When Zr9Zn4O3 [P63/mmc] is calculated with r²SCAN, the modulus of hydrostatic compression is 136 GPa. We ran PET-OMat-S (machine-learned potential) on CaHfN2 [Imma, #74] (P-1 atomic arrangement) and found that its volume per atom is 13 Å³/atom. When Pbca PdS2(001) on Pm-3m BaSnO3(110) is calculated with r2SCAN+rVV10, the work of separation per unit area is 0.417 J/m², the shortest interfacial contact distance is 1.59 Å and the interface dipole Δ is 0.314 eV. When Tb(NO3)3 [P2_1/c, #14] is calculated with r2SCAN+rVV10, the elastic tensor component C44 is 8.1 GPa, the elastic tensor component C55 is 11.3 GPa, the elastic tensor component C66 is 15.8 GPa, the elastic tensor component C15 is -4.4 GPa, the elastic tensor component C25 is -3.8 GPa and the elastic tensor component C35 is -6.0 GPa.